First-principles data

Calculations on Hf3N7Zr4 (space group No. 12) with PET-MAD-S 1.6 (machine-learned potential) yield a cell volume of 334.3 Å³ and a number of formula units Z of 2.

Calculations on GeLiPr (space group No. 189) with DFT-PBEsol yield a unit cell volume (Z = 3) of 191.1 Å³ and a volume per atom of 21.23 Å³.

Calculations on AgAuSiTe4Zn (space group No. 82) with WC yield a unit cell volume of 462.3 Å³, a number of formula units Z of 2 and a volume per atom of 28.89 Å³.

Calculations on Rb2Se3 (space group Cmc21) with DFT-r2SCAN yield a unit-cell volume (20 atoms) of 689.8 Å³ and a volume per atom of 34.49 Å³.

Calculations on TlPb6S7 (space group P-1) with DFT-r2SCAN yield a volume of the unit cell (Z = 2) of 743.4 Å³.

With DFT-PBEsol, we obtain for AlMo6Si (space group No. 123) a volume of the conventional unit cell (Z = 1) of 118.9 Å³.

Calculations on IrMnNiScY (space group No. 9) with DFT-r2SCAN yield a volume of the unit cell (Z = 4) of 366.4 Å³.

Calculations on As2La3P (space group No. 164) with DFT-HSE06 yield a volume of the unit cell (Z = 1) of 173.4 Å³ and a volume per atom of 28.89 Å³.

Calculations on cubic perovskite strontium tin oxide with MACE-MPA-0 (machine-learned potential) yield a conventional cell volume of 69.38 Å³ and a number of formula units Z of 1.

Calculations on GePdSi (space group No. 31) with PET-OMat-S (machine-learned potential) yield a unit cell volume (6 atoms) of 102.5 Å³ and a volume per atom of 17.09 Å³.

Calculations on Ag3PS2Te2 (space group C2) with MACE-MPA-0 (machine-learned potential) (remark: doubtful: it relaxed to a cell whose proportions differ from the given one's by over 8%) yield a unit-cell volume of 420.4 Å³, a number of formula units Z of 2 and a volume per atom of 26.27 Å³.

Calculations on Cr5F12 (space group No. 12) with r²SCAN+U yield a cell volume V (Z = 2) of 501.2 Å³.